Calculations on monoclinic Ca₂GaMoO₆ (space group P2₁/c) with r2SCAN+U yield a phonon entropy at 50 K of 7 J/(mol K), a phonon entropy at 100 K of 39 J/(mol K), a phonon entropy at 200 K of 120 J/(mol K), a phonon entropy at 298 K of 191 J/(mol K), a phonon entropy at 600 K of 343 J/(mol K) and a phonon entropy at 1000 K of 465 J/(mol K).

Calculations on Sc4IrAl12 (space group Im-3m) with r2SCAN yield a distance to the convex hull of 58 meV/atom, an E_coh per atom of 4.45 eV/atom, a D(E_F) of 0.31 per eV per atom, a bare linear specific-heat coefficient γ_b of 12.4 mJ/(mol K²), a mass per unit volume of 3.94 g/cm3 and a ΔE_f with SOC of -0.543 eV/atom.

Calculations on BaPd2InSn (space group P4/nmm) (temperature: 300) with PET-MAD, anharmonic (SCPH), at 300 K, on a structure that the potential relaxed and DFT didn't yield a MLIP-based SCPH volume V at T = 300 K of 24.92 Å3/atom and a vibrational entropy at 300 K from SCPH with a machine-learning potential of 229.5 J/(mol K).

Calculations on ZrVMo2N4 (space group P3m1) with PBEsol+DMFT yield a Sommerfeld constant of 15.272 mJ/(mol K²).